Computed values

Within r2SCAN, LaCr₄C₄ (I4/m) is found to have a crystallographic density D_x of 6.31 g/cm^3, a decomposition energy (negative if stable) of 26 meV/atom, a cohesive energy per atom of 5.47 eV atom⁻¹ and an electronic density of states at the Fermi level N(E_F) of 0.43 per eV per atom.

HgMg₃S₂Te₂ (P3m1) was studied in r2SCAN, where its electron effective mass m* equals 0.17 m0.

thenardite-type Ag₂SO₄ was studied in HSE06, where its calculated lowest direct band-gap energy E_dir equals 3.223 eV.

Heusler Co₂FeGe was studied in r²SCAN + SOC, where its m_orb(Co) for M ∥ a equals 0.039 μ_B and its m_orb(Fe) for M ∥ a equals 0.039 μ_B.

BaSr₂LaRh (P4/mmm) was studied in r2SCAN, where its wavelength at the reflectance minimum equals 630 nm and its reflectivity at the bottom of the spectral dip equals 48 %.

Within r²SCAN+rVV10 and r²SCAN, PdN₂F₂ (C2/m) is found to have an electron Fröhlich coupling constant of 3.01, a hole Fröhlich coupling constant of 2.09, a hole polaron binding energy of 119 meV, a hole effective mass including the polaron correction of 5.3 m0 and an average LO phonon energy of 56 meV.

Within r2SCAN, Hf₃ZrN₃ (I-43m) is found to have a Zr magnetic moment of 0.12 μ_B.

Pb2ScNbO6 (P21/c) was studied in r2SCAN, where its Nb–O nearest-neighbor distance equals 1.99 Å, its Sc–O nearest-neighbor distance equals 2.11 Å and its Pb–O nearest-neighbor distance equals 2.56 Å.

Recoil-free γ-ray resonance absorption by ruthenium-99 in Ti₄MnRu₅ (P4/mmm) was studied in r2SCAN, where its ⟨δ⟩ relative to Ru metal equals -0.02 mm/s.

Within r2SCAN, Cu₃NbSeS₃ (R3m) is found to have a n_o of 2.514 and a n (E ∥ c) of 2.531.

Within PET-OMAD-S (machine-learned potential), LaTiSi (P4/nmm) is found to have an average volume per atom of 22 Å^3/atom.

CuNiSn₄ (R-3m) was studied in PBEsol, where its DOS within ~0.2 eV of E_F equals 0.362 states/eV per atom, its Voigt–Reuss–Hill shear modulus equals 22.38 GPa, its polycrystalline Young's modulus (Hill) equals 61.69 GPa, its stiffness matrix element C11 equals 114.4 GPa, its stiffness matrix element C12 equals 63.62 GPa and its stiffness matrix element C13 equals 75.96 GPa.